Calculated properties

Compound & Symmetry & Method & Calculated direct–fundamental quasiparticle gap difference (G₀W₀, electron–hole interaction neglected) [eV] \\
\hline
Tl3GeTe3 & P-1 & G₀W₀@r2SCAN & 0.06 \\